Simulation summary

Ca$_5$Ga$_2$Si (calcium gallium silicide) (space group #140) / r2SCAN meta-GGA / hull distance 46 meV atom⁻¹ / crystal binding energy relative to isolated atoms 3.04 eV/atom / density of states at the Fermi level 0.63 per eV per atom / Sommerfeld constant without mass enhancement 11.92 mJ/(mol K²) / D$_{calc}$ 2.71 g cm⁻³
Sb4PTe7 (space group P-3m1) / r²SCAN+rVV10 / hull distance 90 meV atom⁻¹ / crystal binding energy relative to isolated atoms 2.70 eV/atom / density of states at the Fermi level 0.34 per eV per atom / Sommerfeld constant without mass enhancement 9.7 mJ/(mol K²) / D$_{calc}$ 6.30 g cm⁻³ / heat of formation with spin-orbit effects included -0.011 eV/atom
BaTiSe$_3$ (barium titanium selenide) (space group #20) / r²SCAN+rVV10 / hull distance 0.0 meV atom⁻¹ / crystal binding energy relative to isolated atoms 4.83 eV/atom / density of states at the Fermi level 0.05 per eV per atom / Sommerfeld constant without mass enhancement 0.65 mJ/(mol K²) / D$_{calc}$ 5.43 g cm⁻³
ordered In$_{0.4}$Ga$_{0.4}$Al$_{0.2}$ (space group #127) / r2SCAN meta-GGA / hull distance 131 meV atom⁻¹ / crystal binding energy relative to isolated atoms 2.68 eV/atom / density of states at the Fermi level 0.41 per eV per atom / Sommerfeld constant without mass enhancement 0.98 mJ/(mol K²) / D$_{calc}$ 6.11 g cm⁻³
La$_3$Ni$_2$Ge$_2$ (lanthanum nickel germanide) (space group #71) / r2SCAN meta-GGA / hull distance 38 meV atom⁻¹ / crystal binding energy relative to isolated atoms 4.81 eV/atom / density of states at the Fermi level 0.82 per eV per atom / Sommerfeld constant without mass enhancement 13.51 mJ/(mol K²) / D$_{calc}$ 6.80 g cm⁻³
Sc-Ir-Sn compound ScIr$_4$Sn$_6$ (space group #121) / r2SCAN meta-GGA / hull distance 87 meV atom⁻¹ / crystal binding energy relative to isolated atoms 5.12 eV/atom / density of states at the Fermi level 0.29 per eV per atom / Sommerfeld constant without mass enhancement 7.6 mJ/(mol K²) / D$_{calc}$ 10.92 g cm⁻³ / heat of formation with spin-orbit effects included -0.365 eV/atom
Y5MgRh6 (space group Immm) / r2SCAN meta-GGA / hull distance 0.0 meV atom⁻¹ / crystal binding energy relative to isolated atoms 5.40 eV/atom / density of states at the Fermi level 0.31 per eV per atom / Sommerfeld constant without mass enhancement 8.9 mJ/(mol K²) / D$_{calc}$ 7.87 g cm⁻³
Fe$_3$Ni$_{12}$Ge (iron nickel germanide) (space group #123) / r2SCAN meta-GGA / hull distance 8 meV atom⁻¹ / crystal binding energy relative to isolated atoms 4.76 eV/atom / density of states at the Fermi level 0.59 per eV per atom / Sommerfeld constant without mass enhancement 22.2 mJ/(mol K²) / D$_{calc}$ 8.98 g cm⁻³